Calculated properties

Q: What does SevenNet-0+D3(BJ) (machine-learned potential) give for BiAlO3 (R3m, No. 160)?
A: The volume is 11.1 Å³ per atom.

Task: estimate the r2SCAN+rVV10 result for ZnIn4As4S (R3m, No. 160).
Answer: volume 26.6 Å³ per atom